Calculated properties

- NdTeCl (P4/nmm): PET-OMat-S (machine-learned potential) unit cell volume (6 atoms) 165.1 Å³
- Co5Ni2 (C2/m): DFT (PBEsol) unit cell volume (14 atoms) 145.6 Å³
- Ga2B2Sb3P (Fmm2): PET-OMat-S (machine-learned potential) unit cell volume 688.7 Å³, number of formula units Z 4, volume per atom 21.52 Å³
- InGaAsSb (R3m, No. 160): DFT (PBE) unit cell volume (hexagonal axes) 357.9 Å³, number of formula units Z 3, volume per atom 29.83 Å³
- Ti2H5 (R-3m): DFT (r2SCAN) unit cell volume (hexagonal axes, 21 atoms) 130.8 Å³
- NaV(HPO4)2 (C2/c, No. 15): r²SCAN+U unit cell volume 631.7 Å³, number of formula units Z 4
- Co2MnSn (Fm-3m): DFT (PBE) unit cell volume 214.7 Å³, number of atoms in the cell 16, volume per atom 13.42 Å³
- MgCrPCl (Pmm2): DFT (PBEsol) unit cell volume 88.34 Å³, number of formula units Z 1